DFT results

Compound; Space group; Theory; Density of states at the Fermi energy [per eV per atom]
rhombohedral PuPa3K3Se8; R-3m; r²SCAN+rVV10; 0.52
LaRhSn2; Cmcm; r2SCAN; 0.35
monoclinic La6Te3SeS2; C2/m; r²SCAN+rVV10; 0.34
tetragonal AuCu2Ca5; I4/mcm; r2SCAN; 0.55